Calculated properties

Calculations on Ba₂Ge [Pnma] with PBE yield a unit cell volume (Z = 4) of 479.9 Å³ and a volume per atom of 39.99 Å³.
With PBEsol, we obtain for Cs₂AgF₆ [Cmcm] a cell volume of 684.0 Å³, a number of atoms in the cell of 36 and a volume per atom of 19.00 Å³.
Calculations on CsRuOBr4 [P42/mmc] with r2SCAN yield a volume of the unit cell (14 atoms) of 584.1 Å³.
Calculations on Hf₂Zr₂TiAlN₆ [C2] with PBEsol yield a cell volume V (24 atoms) of 258.7 Å³.
Calculations on FePt2Ni [Cmmm] with EAM (force field) yield a unit-cell volume of 101.6 Å³ and a number of atoms in the cell of 8.
With SevenNet-l3i5+D3(BJ) (machine-learned potential), we obtain for B₂NP [P-6m2] (remark: doubtful: it relaxed to a cell whose proportions differ from the given one's by over 8%) a unit cell volume of 45.69 Å³ and a number of atoms in the cell of 4.
Calculations on Co₂Fe₃Ti(PO₄)₆ [R3] with r2SCAN+U yield a unit cell volume (hexagonal axes) of 1290 Å³ and a number of atoms in the cell of 108.
Calculations on Li₂CdSiS₂Te₂ [C2] with PET-OMat-S (machine-learned potential) yield a unit cell volume (Z = 2) of 407.4 Å³.
Calculations on PdWP₂ [P6₃/mmc] with PBEsol yield a volume of the conventional unit cell of 118.4 Å³, a number of formula units Z of 2 and a volume per atom of 14.80 Å³.
With r2SCAN, we obtain for EuThF6 [Cmme] a cell volume V (Z = 4) of 522.6 Å³.
Calculations on CoNi2Si6 [I4/mmm] with CHGNet 0.3.0 (machine-learned potential) yield a volume of the unit cell of 234.6 Å³ and a number of formula units Z of 2.
With LDA, we obtain for PdPt₃Zn₄ [P4/mmm] a conventional cell volume of 108.9 Å³ and a number of atoms in the cell of 8.
With PBEsol, we obtain for m-zirconium dioxide a volume of the conventional unit cell (Z = 4) of 138.6 Å³.
With PBEsol, we obtain for Cr₃SnP [P-42₁m] (remark: doubtful) a conventional cell volume of 146.3 Å³ and a number of formula units Z of 2.
Calculations on RbCoO₂ [Pnma] with r2SCAN+U yield a volume of the unit cell (Z = 4) of 270.6 Å³ and a volume per atom of 16.91 Å³.
With r2SCAN, we obtain for AgInSTe [Cc] a volume of the unit cell (Z = 4) of 463.3 Å³ and a volume per atom of 28.96 Å³.
With r2SCAN+D3(BJ), we obtain for LuGaTe₃ [Cmc2₁] a unit cell volume of 658.1 Å³ and a number of atoms in the cell of 20.
Calculations on cubic barium zirconate [Pm-3m] with r2SCAN yield a unit cell volume of 74.35 Å³ and a number of formula units Z of 1.
Calculations on Cs₃AtCl₂ [P-3m1] with r2SCAN+rVV10 yield a unit cell volume (6 atoms) of 280.7 Å³.
Calculations on Li₃NbS₂Se₂ [Cc] with r2SCAN yield a cell volume (32 atoms) of 929.4 Å³.
Calculations on TlCuO [P4/nmm] with r2SCAN+U yield a volume of the unit cell of 477.8 Å³, a number of atoms in the cell of 24 and a volume per atom of 19.91 Å³.
Calculations on alpha-bismuth(III) selenide with PBE+D3(BJ) yield a volume of the conventional unit cell (hexagonal axes, 15 atoms) of 421.2 Å³.
With r2SCAN+rVV10, we obtain for chromium (Cr) [Im-3m] a volume of the conventional unit cell of 25.56 Å³, a number of atoms in the cell of 2 and a volume per atom of 12.78 Å³.
With PBE, we obtain for NaNdSe2 [Fd-3m] a unit cell volume (Z = 16) of 1780 Å³.
Calculations on Ca₄MnO₅ [Pmmn] with r2SCAN+U yield a volume of the conventional unit cell of 263.8 Å³ and a number of formula units Z of 2.
With r2SCAN, we obtain for Tc₃CO [P-3m1] a volume of the conventional unit cell of 116.5 Å³ and a number of formula units Z of 2.
With PET-MAD-S 1.6 (machine-learned potential), we obtain for ScGa₂ [P6/mmm] a unit cell volume (3 atoms) of 52.45 Å³.
Calculations on Rb₃At₂Br [Immm] with r2SCAN+rVV10 yield a cell volume of 575.8 Å³ and a number of atoms in the cell of 12.
Calculations on iron platinum (FePt) [Amm2] with OFR2 yield a cell volume V (12 atoms) of 163.8 Å³ and a volume per atom of 13.65 Å³.
With PET-OMat-S (machine-learned potential), we obtain for Ca₂Y₄Ag₃ [Amm2] a conventional cell volume of 509.8 Å³ and a number of atoms in the cell of 18.
With r2SCAN, we obtain for Hf₂AlC [Cmcm] a unit cell volume (16 atoms) of 254.7 Å³ and a volume per atom of 15.92 Å³.
With r2SCAN, we obtain for chalcopyrite zinc tin phosphide [I-42d] a unit-cell volume of 361.6 Å³ and a number of formula units Z of 4.